DFT results

CsCr3O8 (space group P-3m1)
functional: PBE+U
E_form: -2.02 eV/atom

Ti2AlB (space group P63/mmc)
functional: MACE-MPA-0 (machine-learned potential)
E_form: -0.39 eV/atom

trigonal barium disilicide (space group P-3m1)
functional: r²SCAN
E_form: -0.42 eV/atom
measured: BaSi2 (Pnma): formation enthalpy = -36.6 kcal/mol (298 K)

LaBiO2Cl2 (space group P2_1/m)
functional: r²SCANh
E_form: -2.48 eV/atom

BaPb2F6 (space group I4/mmm)
functional: r²SCAN
E_form: -3.09 eV/atom

cubic BaPbO3 (space group Pm-3m)
functional: r²SCAN
E_form: -1.90 eV/atom

WGeTi (space group I4mm)
functional: r²SCAN
E_form: -0.21 eV/atom

CoRhO(PO4) (space group C2/c)
functional: r²SCAN
E_form: -1.61 eV/atom

Os4B4H (space group P-3m1)
functional: r²SCAN
E_form: -0.07 eV/atom

scandium sesquichloride (space group C2/m), non-spin-polarized
functional: HSEsol
E_form: -1.96 eV/atom

ZrTiAsH (space group P4/nmm)
functional: r²SCAN
E_form: -0.83 eV/atom

double perovskite barium magnesium tungstate (space group Fm-3m)
functional: r²SCAN
E_form: -3.05 eV/atom